Simulation summary

Rh3UB (space group Pm-3m) | DFT (PBEsol) | electronic mean free path λ at T = 300 K weighted by contribution to the current: 37 nm | spin polarisation of the current towards the majority spin: -48 %
Heusler VCo2Si | DFT (PBEsol) | electronic mean free path λ at T = 300 K weighted by contribution to the current: 1.9 nm | spin polarisation of the current towards the majority spin: 69 %